Computed values

According to PBEsol, Ba₃SSe₂ in P3̄m1 has a unit cell volume (Z = 1) of 203.6 Å³.

According to HSE06, YSi₃ in Pm3̄m has a unit cell volume of 70.10 Å³, a number of formula units Z of 1 and a volume per atom of 17.52 Å³.